A neutral vacancy on the Nb sublattice in Nb3Mo3CoAl (R3, no. 146) (32-atom supercell) was studied in r²SCAN, where its average nearest-neighbor outward relaxation at the defect site equals -0.022 Å and its greatest distance moved by any host atom equals 0.164 Å.